RaZrO3 (space group Pm-3m) by r²SCAN+SOC → SO split-off energy 0.017 eV, valence-band spin splitting 0.00 meV, α (VB spin splitting) 0.00 eV Å, split-off gap in the conduction band 0.098 eV, conduction-band spin splitting Δc 0.00 meV
HgZnSe2 (space group Cm) by r²SCAN+SOC → SO split-off energy 0.30 eV, valence-band spin splitting 0.00 meV, α (VB spin splitting) 0.26 eV Å, conduction-band spin splitting Δc 0.00 meV, spin-splitting coefficient α for conduction electrons 0.12 eV Å
BaCu2Se2 (space group I4/mmm) by r²SCAN+SOC → SO split-off energy 0.18 eV, valence-band spin splitting 0.00 meV, α (VB spin splitting) 0.00 eV Å, conduction-band spin splitting Δc 0.00 meV, spin-splitting coefficient α for conduction electrons 0.00 eV Å
Ca6Te5Se (space group C2/m) by r²SCAN+SOC → SO split-off energy 0.82 eV, valence-band spin splitting 0.00 meV, α (VB spin splitting) 0.00 eV Å, conduction-band spin splitting Δc 0.00 meV, spin-splitting coefficient α for conduction electrons 0.00 eV Å